Computed values

According to SG4, LuScMn4C4 in F222 has a unit cell volume (40 atoms) of 426.6 Å³.

At the LDA+U level, MnPbO4 in Cmmm shows a unit cell volume (Z = 2) of 138.3 Å³ and a volume per atom of 11.52 Å³.

According to PBEsol, Mg2ZnS3 in Cc has a unit cell volume of 513.8 Å³, a number of formula units Z of 4 and a volume per atom of 21.41 Å³.

At the r²SCAN+rVV10 level, MgCoTe3 in P2_1/m shows a unit cell volume of 979.6 Å³ and a number of atoms in the cell of 40.

According to r²SCAN+rVV10, Sr2Sb2S5 in Pca2_1 has a unit cell volume of 1929 Å³, a number of atoms in the cell of 72 and a volume per atom of 26.79 Å³.

At the r²SCAN+rVV10 level, Nb8In in I4/mmm shows a unit cell volume of 329.2 Å³, a number of formula units Z of 2 and a volume per atom of 18.29 Å³.

According to MACE-MPA-0 (machine-learned potential), ScPt5P in P4/mmm has a unit cell volume of 110.4 Å³ and a number of atoms in the cell of 7.

At the HSE12s level, Ta5Fe in P4/mmm (remark: doubtful: it relaxed to a cell whose proportions differ from the given one's by over 8%) shows a unit cell volume of 105.5 Å³ and a number of atoms in the cell of 6.

At the LDA level, InGa2AsSb2 in I-4m2 shows a unit cell volume of 333.0 Å³ and a number of atoms in the cell of 12.

At the r²SCAN+D3(BJ) level, K2RuO2Cl4 in I4/mmm shows a unit cell volume (18 atoms) of 407.8 Å³ and a volume per atom of 22.65 Å³.

At the r2SCAN level, CsCu6O8 in Pmmm shows a unit cell volume of 667.8 Å³, a number of atoms in the cell of 45 and a volume per atom of 14.84 Å³.

According to rev-vdW-DF2, Janus PtSSe has a unit cell volume of 58.81 Å³ and a number of formula units Z of 1.

According to B3LYP, C15 HfV2 has a unit cell volume of 422.4 Å³ and a number of atoms in the cell of 24.

According to HSE06, MgHg2S3 in Immm has a unit cell volume of 240.0 Å³ and a number of formula units Z of 2.

At the LDA level, Y3PdAg2 in P-3m1 shows a unit cell volume (Z = 1) of 128.7 Å³.

At the r2SCAN level, InB6N4Sb3 in Imm2 shows a unit cell volume of 335.9 Å³ and a number of formula units Z of 2.

At the LDA level, tetragonal SrRuO3 in I4/mcm shows a unit cell volume (Z = 4) of 231.4 Å³.

At the r2SCAN level, CaLaPtGe in Amm2 shows a unit cell volume of 201.3 Å³, a number of formula units Z of 2 and a volume per atom of 25.16 Å³.

At the PBEsol level, HfC in P-6m2 shows a unit cell volume of 25.57 Å³ and a number of atoms in the cell of 2.

According to PBEsol, RbOs2Se6 in Fd-3m has a unit cell volume of 1926 Å³, a number of atoms in the cell of 72 and a volume per atom of 26.75 Å³.

At the PBEsol level, Zr7NbGa4 in P-3m1 shows a unit cell volume (Z = 1) of 227.4 Å³.

At the r2SCAN level, EuAgTeF in P4/nmm shows a unit cell volume of 177.2 Å³ and a number of formula units Z of 2.

According to PBE, ordered In0.5Ga0.5P0.75Sb0.25 in Cm has a unit cell volume (16 atoms) of 414.6 Å³.

According to rigid-ion Morse (force field), MgAl2ZrO6 in R32 has a unit cell volume (hexagonal axes) of 285.6 Å³ and a number of formula units Z of 3.